DFT results

We ran DFT-r2SCAN on ζ-dimanganese nitride (remark: without LO-TO splitting) and found that its ω_max(Γ) is 565 cm-1.
We ran DFT-HSE06 on a statistically disordered mixed crystal of ScxY1−xN (x = 0.492) (Fm-3m) and found that its bandgap calculated with spin–orbit coupling (SOC) is 1.03 eV, its computed min. direct E_g (sampled k-points) is 1.71 eV and its computed bandgap bowing coefficient b is -0.15 eV.